Computed values

[r2SCAN] rhombohedral perovskite LaGaO3: n(La 5d) per atom summed over filled states = 1.1, normalized first moment of the occupied La 5d projected density of states about the VBM = -2.22 eV, n(La 4f) per atom summed over filled states = 0.2, normalized first moment of the occupied La 4f projected density of states about the VBM = -1.47 eV, n(Ga 4s) per atom summed over filled states = 0.5, normalized first moment of the occupied Ga 4s projected density of states about the VBM = -5.80 eV